Computed values

formula & symmetry & theory & result \\
\hline
Ba2Au3Ga & Pmm2 & DFT-LDA & unit cell volume (6 atoms) 158.5 Å³ \\
FeMn$_5$ & No. 189 & OFR2 & conventional cell volume (6 atoms) 61.38 Å³ \\